Simulation summary

SrMgZn2 (Pnma, #62) / r2SCAN meta-GGA / colour CIELAB (L*): 87 / colour CIELAB (a*): 0.00 / colour CIELAB (b*): 8 / colour CIELAB (C*): 8
MgAgAs (F-43m) / r2SCAN meta-GGA / colour CIELAB (L*): 67 / colour CIELAB (a*): 3 / colour CIELAB (b*): 5 / colour CIELAB (C*): 6
Y4NiCu3 (Pmm2, #25) / r2SCAN meta-GGA / colour CIELAB (L*): 80 / colour CIELAB (a*): -2 / colour CIELAB (b*): 9 / colour CIELAB (C*): 9
Mg2NbIn4 (I4/mmm, #139) / r2SCAN meta-GGA / colour CIELAB (L*): 76 / colour CIELAB (a*): -1 / colour CIELAB (b*): -8 / colour CIELAB (C*): 8
Sc4Ir2Pd (R-3m, #166) / r2SCAN meta-GGA / colour CIELAB (L*): 77 / colour CIELAB (a*): -3 / colour CIELAB (b*): 10 / colour CIELAB (C*): 10
GaSn (Pmmn, #59) / r2SCAN meta-GGA / colour CIELAB (L*): 93 / colour CIELAB (a*): 1 / colour CIELAB (b*): -2 / colour CIELAB (C*): 2
InSn3 (Immm, #71) / r2SCAN meta-GGA / colour CIELAB (L*): 94 / colour CIELAB (a*): -1 / colour CIELAB (b*): -1 / colour CIELAB (C*): 1
SrLaRh2Al4 (Amm2, #38) / r2SCAN meta-GGA / colour CIELAB (L*): 74 / colour CIELAB (a*): 5 / colour CIELAB (b*): -1 / colour CIELAB (C*): 5
FePd6Au (P4/mmm) / r2SCAN meta-GGA / colour CIELAB (L*): 86 / colour CIELAB (a*): 0.00 / colour CIELAB (b*): 3 / colour CIELAB (C*): 3
La2RhPt4Sn3 (P-4m2) / r2SCAN meta-GGA / colour CIELAB (L*): 75 / colour CIELAB (a*): -1 / colour CIELAB (b*): 7 / colour CIELAB (C*): 7
SrNi2Si2 (Fddd, #70) / r2SCAN meta-GGA / colour CIELAB (L*): 69 / colour CIELAB (a*): 9 / colour CIELAB (b*): -1 / colour CIELAB (C*): 9
Zn5Ga8Al (I-4, #82) / r2SCAN meta-GGA / colour CIELAB (L*): 92 / colour CIELAB (a*): 0.00 / colour CIELAB (b*): -1 / colour CIELAB (C*): 1
BaCaNi4Si2 (P-6m2, #187) / r2SCAN meta-GGA / colour CIELAB (L*): 73 / colour CIELAB (a*): 3 / colour CIELAB (b*): -3 / colour CIELAB (C*): 4
Sb3O2S3 (I4/mmm) / r2SCAN+rVV10 / colour CIELAB (L*): 71 / colour CIELAB (a*): 2 / colour CIELAB (b*): 11 / colour CIELAB (C*): 12
Ir2GaAl (Fm-3m) / r2SCAN meta-GGA / colour CIELAB (L*): 72 / colour CIELAB (a*): 3 / colour CIELAB (b*): 2 / colour CIELAB (C*): 4
Pd2HfGe (Cmcm, #63) / r2SCAN meta-GGA / colour CIELAB (L*): 76 / colour CIELAB (a*): 0.00 / colour CIELAB (b*): 0.00 / colour CIELAB (C*): 0.00
SrCa3GeSi3 (Pmm2, #25) / r2SCAN meta-GGA / colour CIELAB (L*): 69 / colour CIELAB (a*): -3 / colour CIELAB (b*): -3 / colour CIELAB (C*): 4
La2ScCu2 (P4/mbm, #127) / r2SCAN meta-GGA / colour CIELAB (L*): 76 / colour CIELAB (a*): 8 / colour CIELAB (b*): 5 / colour CIELAB (C*): 9
Pd2Au3Sn2 (C2/m, #12) / r2SCAN meta-GGA / colour CIELAB (L*): 84 / colour CIELAB (a*): 1 / colour CIELAB (b*): 9 / colour CIELAB (C*): 9
Sc2Rh12Si7 (P-3, #147) / r2SCAN meta-GGA / colour CIELAB (L*): 81 / colour CIELAB (a*): -1 / colour CIELAB (b*): 5 / colour CIELAB (C*): 5
TaVP4 (Cm) / r2SCAN meta-GGA / colour CIELAB (L*): 74 / colour CIELAB (a*): 1 / colour CIELAB (b*): 0.00 / colour CIELAB (C*): 1
PdPt4Ag4 (I4/mmm, #139) / r2SCAN meta-GGA / colour CIELAB (L*): 82 / colour CIELAB (a*): 1 / colour CIELAB (b*): 4 / colour CIELAB (C*): 4
Mg2Pt3Al9 (Cmcm, #63) / r2SCAN meta-GGA / colour CIELAB (L*): 81 / colour CIELAB (a*): 0.00 / colour CIELAB (b*): 0.00 / colour CIELAB (C*): 1
Mn2CoAu (P4/mmm) / r2SCAN meta-GGA / colour CIELAB (L*): 78 / colour CIELAB (a*): -3 / colour CIELAB (b*): 3 / colour CIELAB (C*): 4